Simulation summary

| Crystal | Symmetry | Functional | Unit cell volume [Å³] | Number of formula units Z |
|---|---|---|---|---|
| AlTi2HfN | Cmcm | r2SCAN meta-GGA | 295.0 | 4 |